- CoHfZn [Cmcm], -0.75% [100] uniaxial strain: r²SCAN volume 14.8 Å³/atom
- CaEuFe₄Si₄ [Cmmm], -2% (010) biaxial strain: PBEsol density of states within about 0.2 eV of the Fermi level 1.250 states/eV per atom, spin polarisation near the Fermi level 0.72 %, largest spin moment on one atom 6.550 μB, energy relative to the unstrained cell 5.974 meV/atom, mean in-plane stress, positive in tension -3.157 GPa